Computed values

PBEsol gives ZrNbGe2Si2 (#5) a unit cell volume (Z = 2) of 191.2 Å³ and a volume per atom of 15.93 Å³.
r2SCAN+U predicts that MnFe2TcO6 (R3) has a unit cell volume (hexagonal axes) of 320.7 Å³ and a number of formula units Z of 3.
r2SCAN predicts that Ti6WO12 (R-3) has a unit cell volume (hexagonal axes) of 587.7 Å³, a number of formula units Z of 3 and a volume per atom of 10.31 Å³.
SevenNet-l3i5 (machine-learned potential) predicts that TaNbC2 (#166) has a unit cell volume (hexagonal axes, 12 atoms) of 136.2 Å³ and a volume per atom of 11.35 Å³.
PBEsol predicts that NaAuTe (#194) has a unit cell volume of 157.1 Å³ and a number of formula units Z of 2.
PBEsol predicts that Sr2ZrTiO6 (I4/m) has a unit cell volume (20 atoms) of 254.2 Å³.
r2SCAN predicts that ZrPtAl (#189) has a unit cell volume (9 atoms) of 159.4 Å³.
r2SCAN+rVV10 predicts that Zr3Al (#194) has a unit cell volume (8 atoms) of 167.2 Å³.
r2SCAN+U+rVV10 predicts that KCrBr2F (#123) has a unit cell volume (Z = 1) of 116.2 Å³ and a volume per atom of 23.23 Å³.
PBE predicts that AuAlTe2 (R-3m) has a unit cell volume (hexagonal axes, 12 atoms) of 295.2 Å³.
r2SCAN predicts that MoGe2 (Pnma) has a unit cell volume of 188.4 Å³ and a number of atoms in the cell of 12.
PBEsol predicts that SrCa2Te3 (#164) (remark: doubtful: it relaxed to a cell whose proportions differ from the given one's by over 8%) has a unit cell volume (6 atoms) of 196.4 Å³.